| compound | space group | method | remark | result |
|---|---|---|---|---|
| CuIn₃K₂Se₆ | C2/c, #15 | PBE0 | - | cell volume (Z = 8) 2870 Å³; volume per atom 29.90 Å³ |
| Al4SiO8 | C2/m | r²SCAN | - | cell volume (26 atoms) 247.0 Å³ |
| BaLaNbO5 | P1 | r²SCAN | - | cell volume (Z = 5) 592.8 Å³; volume per atom 14.82 Å³ |
| Ag₃Br₂F₆Os | C2/m, #12 | r²SCAN | - | cell volume (Z = 2) 448.3 Å³ |
| TiWO5 | P21/c | r²SCAN+U | - | cell volume (Z = 4) 314.7 Å³ |
| C₂HfZr | P3m1, #156 | MACE-MPA-0 (machine-learned potential) | - | cell volume 206.8 Å³; number of formula units Z 4 |
| Hf₂NbO₈Ti | Cmm2, #35 | PET-OMat-S (machine-learned potential) | - | cell volume 290.9 Å³; number of atoms in the cell 24 |
| F₃O₂PbV | Cc, #9 | PBE | - | cell volume 641.2 Å³; number of atoms in the cell 28 |
| Al₆B₈Ca₃O₂₄ | R3, #146 | r²SCAN | - | cell volume (hexagonal axes, 123 atoms) 1673 Å³ |
| ordered In₀.₅Al₀.₂₅Ga₀.₂₅Se | Cm, #8 | HSE06 | - | cell volume 452.1 Å³; number of atoms in the cell 16 |
| Ag₂Hf | P6/mmm, #191 | optB86b-vdW | - | cell volume 54.39 Å³; number of formula units Z 1 |
| C₃GeSi₃Sn | Cm, #8 | PET-OMAD-S (machine-learned potential) | - | cell volume (16 atoms) 220.4 Å³; volume per atom 13.77 Å³ |
| ordered Sn₀.₂Si₀.₈ | R3m, #160 | GFN1-xTB (tight binding) | - | cell volume (hexagonal axes) 710.9 Å³; number of atoms in the cell 30 |
| ordered Ta₀.₂₅Nb₀.₇₅Mo | P2/m, #10 | r²SCAN+SOC | - | cell volume (8 atoms) 133.3 Å³; volume per atom 16.66 Å³ |
| BiCa₂O₆Sc | P2₁/c, #14 | r²SCAN | - | cell volume (20 atoms) 257.0 Å³ |
| AgMnSbO4F2 | P-1 | r²SCAN+U+rVV10 | - | cell volume (Z = 8) 830.9 Å³ |
| H₃LiS₂ | C2/m, #12 | rev-vdW-DF2 | - | cell volume (Z = 4) 397.0 Å³ |
| Al₅BiN₂P₂ | I4̄m2, #119 | PET-OMat-S (machine-learned potential) | - | cell volume 355.1 Å³; number of formula units Z 2 |
| indium tellurate (In₂TeO₆) | P321, #150 | r²SCAN+rVV10 | - | cell volume 331.0 Å³; number of atoms in the cell 27; volume per atom 12.26 Å³ |
| InRh₃ | Pm3̄m, #221 | SG4 | - | cell volume (Z = 1) 59.41 Å³ |
| iron monosilicide (FeSi) | Pm3̄m, #221 | OFR2 | - | cell volume (2 atoms) 20.32 Å³ |
| silver(I) oxide (Ag₂O) | Cmcm, #63 | PBEsol | - | cell volume 182.8 Å³; number of atoms in the cell 12 |
| CeRhAs | Pnma | rVV10 | - | cell volume 250.7 Å³; number of formula units Z 4 |
| C₆H₆In₂F₂O₄ | P1̄, #2 | r²SCAN+D3(BJ) | - | cell volume 213.5 Å³; number of atoms in the cell 20 |
| Ga3P2As | Immm | PBEsol | - | cell volume 206.3 Å³; number of formula units Z 2; volume per atom 17.19 Å³ |
| Mn2Co3Al | Cmmm | HSE06 | doubtful | cell volume 160.6 Å³; number of formula units Z 2 |
| BeLiSb | F4̄3m, #216 | r²SCAN | - | cell volume 203.5 Å³; number of formula units Z 4 |
| Ni₂O₄Yb | C2/m, #12 | PBEsol | - | cell volume (14 atoms) 155.0 Å³ |
| MgTe₂Zn | R3m, #160 | PBEsol | - | cell volume (hexagonal axes) 366.5 Å³; number of formula units Z 3 |
| O₈Sn₃Zr | Pmn2₁, #31 | r²SCAN | - | cell volume 295.0 Å³; number of formula units Z 2 |
| AlCuNiTi | Imm2, #44 | HSE06 | - | cell volume (8 atoms) 103.6 Å³ |
| orthorhombic thallium(I) iodide | - | rev-vdW-DF2 | - | cell volume 312.4 Å³; number of atoms in the cell 8 |